formula & symmetry & functional & volume of the conventional unit cell (10 atoms) [Å³] & volume per atom [Å³] \\
\hline
Mn$_3$B$_2$ & P4/mbm & PET-OMat-S (machine-learned potential) & 88.67 & 8.867 \\